| formula | space group | case | method | remark | result |
|---|---|---|---|---|---|
| Zn2Pt2O7 | Fd-3m | - | DFT-r2SCAN | - | reflectance (450 nm) 18 %; reflectance (550 nm) 13 %; reflectance (633 nm) 14 %; reflectance (650 nm) 14 % |
| SrO | No. 194 | - | DFT-r2SCAN | - | mean longitudinal polar phonon 58 meV |
| Ruddlesden–Popper Ti2Nd2O5S2 | - | T/K = 300 | DFT-r2SCAN | - | lattice thermal conductivity within one 100 nm grain (a) 5.2 W/(m K); lattice thermal conductivity within one 100 nm grain (b) 5.2 W/(m K); lattice thermal conductivity within one 100 nm grain (c) 1.4 W/(m K) |
| Al3Pd2Ni | No. 123 | - | DFT-r2SCAN | - | quadrupole coupling size (Pd) 19.1 MHz; highest NQR line (Pd) 5.73 MHz |
| CsNaNpF6 | P-31c | - | DFT-r2SCAN | - | energy above hull 46 meV/atom; cohesive energy 4.83 eV/atom; density 4.18 g/cm³; formation energy with spin-orbit coupling -3.568 eV/atom |
| Ru4TaSc3 | No. 139 | - | DFT-r2SCAN | - | absorption of a small sphere in water (400 to 700 nm) 11 μm²/μm³; absorption of a small sphere in water (700 to 1350 nm) 7.3 μm²/μm³ |
| HfSiO4 | I41/amd | N on O's site, in the growth that favours it most | r2SCAN with HSE06 band edges | - | formation energy with Fermi level at valence band top (charge +2) 0.26 eV; formation energy with Fermi level at valence band top (charge +1) 1.21 eV; formation energy with Fermi level at valence band top (charge 0) 2.33 eV; formation energy with Fermi level at valence band top (charge -1) 4.94 eV |
| Tl2RbIF2 | No. 11 | - | r2SCAN+rVV10 | - | mean electron effective mass 0.81 m_e |
| Gd(SeO3)Br | Pnma | - | DFT-r2SCAN | - | volume 20 Å³/atom |
| MnOs | Pmma | - | DFT-r2SCAN | - | volume 13 Å³/atom |
| Zn2Sc6O | Fm-3m | - | MACE-MPA-0 (machine-learned potential) | - | lowest optical phonon at the zone centre (negative if imaginary) -90.71 cm⁻¹ |
| TlSbP2S6 | No. 4 | Va_P, 2a site at x = 0.19, y = 0.29, z = 0.33, growth conditions giving the lowest defect formation energy | r2SCAN+rVV10 with HSE06 band edges | further charges may be stable; From another starting structure this defect rearranged the whole cell, so a lower form exists, its energies are upper limits, and its levels may be wrong | formation energy with Fermi level at valence band top (charge +1) 0.16 eV; formation energy with Fermi level at valence band top (charge -1) 2.31 eV; formation energy with Fermi level at valence band top (charge -3) 5.37 eV |